Calculated properties

Compound & Symmetry & Functional & Long-wavelength refractive index & ε_inf & Refractive index at 589 nm & Δn(λ → ∞) & Birefringence Δn at 589 nm & Abbe number \\
\hline
CoSc2SnO6 & #146 & r²SCAN+U shifted to the HSE06 gap & 2.02 & 4.09 & 2.07 & 0.047 & 0.050 & 32 \\